monoclinic manganese vanadium oxide (MnVO4) (Pc) was studied in r2SCAN+U, where its total spin moment per formula unit equals 4.00 μB. Within r²SCAN, Li5N (Immm) is found to have a net moment of 0.00 μB per formula unit. trigonal barium pernitride (BaN2) (P3121) was studied in rev-vdW-DF2, where its net moment equals 0.00 μB/formula unit. ilmenite-type MnSnO3 (R-3) was studied in HSE, where its magnetic moment equals 0.00 μB per formula unit. Ta5Os4 (C2/m) was studied in GGA-PBE, where its total spin moment per formula unit equals 0.00 μB. monoclinic lithium magnesium ruthenium oxide (Li2MgRuO4) (P2/m) was studied in r²SCAN, where its total magnetic moment equals 0.00 μB per formula unit. Within r²SCAN, tetragonal lanthanum iron ruthenium germanide (LaFeRuGe2) (I-4m2) is found to have a net magnetic moment of 0.00 μB per formula unit. cubic rubidium tetrafluoroborate (RbBF4) (P-43m) was studied in GGA-PBE, where its magnetic moment equals 0.00 μB per formula unit.